{"compound": "alpha-SbO2", "method": "r2SCAN+D4", "unit-cell volume [Å³]": 309.4, "number of atoms in the cell": 24, "volume per atom [Å³]": 12.89}
{"compound": "B20 PtAl", "space_group": "P213", "method": "CHGNet 0.3.0 (machine-learned potential)", "unit cell volume (Z = 4) [Å³]": 119.3}
{"compound": "PbSc", "space_group": "Cmcm", "method": "LDA", "unit-cell volume [Å³]": 188.5, "number of atoms in the cell": 8, "volume per atom [Å³]": 23.57}
{"compound": "Ta4Au", "space_group": "I4/m", "method": "LDA", "unit cell volume [Å³]": 172.1, "number of atoms in the cell": 10}